Simulation summary

tetragonal MgCd2S3 in I-4m2 was studied in DFT-PBEsol, where its density equals 3.981 g/cm³, its mean distance to the nearest neighbour equals 2.486 Å, its lattice constant a equals 4.091 Å, its lattice constant c equals 17.21 Å and its mean distance from the Cd site to its 4 nearest neighbours equals 2.524 Å.
cubic CoNiBe2 in Fm-3m was studied in DFT-PBE, where its density equals 6.43 g/cm³, its energy above competing phases equals -29 meV/atom, its cohesive energy equals 4.72 eV/atom and its states at Fermi level equals 0.38 per eV per atom.
Within DFT-r2SCAN, cubic Rb2PdF6 in Fm-3m is found to have a density of 4.17 g/cm³, an energy above competing phases of -67 meV/atom and a cohesive energy of 3.55 eV/atom.
rhombohedral BiSbSeS2 in R3m was studied in r²SCAN+rVV10, where its density equals 6.00 g/cm³, its energy above competing phases equals 67 meV/atom and its cohesive energy equals 3.15 eV/atom.
BaAg2SnSe4 in I222 was studied in r²SCAN+rVV10, where its density equals 5.89 g/cm³, its energy above competing phases equals -24 meV/atom and its cohesive energy equals 3.72 eV/atom. In experiments on it, the density is 5.88 g/cm³ (orthorhombic, calculated from X-ray cell).
Within DFT-r2SCAN, orthorhombic MgOsGe2 in Cmcm is found to have a density of 9.36 g/cm³, an energy above competing phases of 19 meV/atom, a cohesive energy of 4.54 eV/atom and a states at Fermi level of 0.15 per eV per atom.
Within r²SCAN+U, triclinic Li4Fe5(PO4)6 in P-1 is found to have a density of 3.25 g/cm³ and an energy above competing phases of 10 meV/atom.
Cs3BO3 in Cmcm (no spin) was studied in DFT-PBE, where its density equals 4.20 g/cm³ and its cohesive energy equals 4.37 eV/atom.
Within r²SCAN+rVV10, orthorhombic RbTaSe3 in Cmc21 is found to have a density of 5.89 g/cm³, a cohesive energy of 4.59 eV/atom and a states at Fermi level of 0.07 per eV per atom.
Within DFT-PBEsol, monoclinic Co3NiBeB3 in Pm is found to have a density of 7.40 g/cm³ and a states at Fermi level of 0.11 per eV per atom.
Within r²SCAN+rVV10, Li2SeCl6 in C2 is found to have a density of 2.58 g/cm³ and a cohesive energy of 2.72 eV/atom.
Within DFT-r2SCAN, tetragonal FeIr3 in I4/mmm is found to have a density of 19.05 g/cm³, an energy above competing phases of 16 meV/atom, a cohesive energy of 6.61 eV/atom and a states at Fermi level of 0.62 per eV per atom. Measurements on FeIr3 (chengdeite, Pm-3m) find a density of 19.3 g/cm³ (X-ray density).